Calculated properties

TaVO5 in P4/n; HSE06 hybrid DFT; electronic permittivity 4.60; refractive index 2.14; birefringence 0.199; reflectance below the gap 0.132; electronic polarisability 11.8 Å³ per formula unit
MnHfO4 in P2/c; HSE06 hybrid DFT; electronic permittivity 5.89; refractive index 2.43; birefringence 0.194; reflectance below the gap 0.173; electronic polarisability 9.10 Å³ per formula unit